Calculated properties

## tantalum nitride (110) (rock salt structure) with a lead(111) overlayer
r2SCAN+rVV10 results
vertical distance across the interface: 2.50 Å

## Sr(111) on LaScO3(001) (orthorhombic perovskite structure)
r2SCAN+rVV10 results
vertical distance across the interface: 1.89 Å